Computed values

r²SCAN gives GeSi2O6 (space group C2) a crystallographic density Dx of 3.22 g/cm³, an E_hull (compound itself excluded from the hull) of 34 meV/atom and a crystal binding energy relative to isolated atoms of 5.92 eV per atom.
r2SCAN+rVV10 and r2SCAN gives CaHPO₄·2H₂O (space group Cc, monoclinic) a wavenumber of the most intense Raman band of 3359 cm-1, an area percentage of the strongest Raman peak of 19, a Raman efficiency of the strongest peak of 45 ×10⁻⁹ per cm per sr, a sum of the scattering efficiencies of all Raman lines of 230 ×10⁻⁹ per cm per sr and an average ion-clamped dielectric constant of 2.47.
r²SCAN gives CuO₃Sc(111) (space group Pnma, orthorhombic) a surface energy γ of 1.45 J/m^2.
r²SCAN gives AsHfPd (space group P-62m, hexagonal) an EPC constant λ of 0.83, a share of the total EPC constant due to the three lowest-frequency phonon branches of 34 %, a superconducting transition temperature of 4.5 K, an anisotropic superconducting transition temperature of 4.9 K, a critical temperature Tc estimated with McMillan's equation of 4.8 K and an Allen–Dynes Tc of 5.0 K.